trigonal strontium zinc nitride (SrZn2N2) (P-3m1, no. 164) by PET-OMAD-S (machine-learned potential) -> lowest optical phonon at the zone centre (negative if imaginary) 131.0 cm⁻¹, mean linear thermal expansion coefficient at 300 K 10.07 10⁻⁶/K, thermal expansion coefficient across the c axis at 300 K 9.555 10⁻⁶/K, thermal expansion coefficient along the c axis at 300 K 11.10 10⁻⁶/K, mean Grüneisen parameter at 300 K 1.344, heat capacity at constant pressure at 300 K 108.60 J/(mol K)
orthorhombic francium chromium vanadium fluoride (FrCrVF6) (Imma, no. 74) by r²SCAN+U -> energy above hull 0.0 meV/atom, states at Fermi level 0.16 per eV per atom, unenhanced Sommerfeld coefficient 3.33 mJ/(mol K²), density 5.07 g/cm³, formation energy with spin-orbit coupling -3.099 eV/atom
epsilon-NbN (P63/mmc, no. 194), at 1.5 GPa, started as P63/mmc by PBEsol+DMFT -> electronic heat capacity coefficient γ 3.552 mJ/(mol K²) [experiment: NbN (phase not stated) at ambient pressure: Sommerfeld coefficient = 2.6 mJ/(mol K²) (low-temperature specific heat)]
cubic LiPtIn2 intermetallic (Fm-3m, no. 225) by DFT-PBEsol -> lowest optical phonon at the zone centre (negative if imaginary) 113.0 cm⁻¹, mean linear thermal expansion coefficient at 300 K 16.20 10⁻⁶/K, mean Grüneisen parameter at 300 K 2.124, heat capacity at constant pressure at 300 K 97.48 J/(mol K), entropy at 298.15 K 154.08 J/(mol K)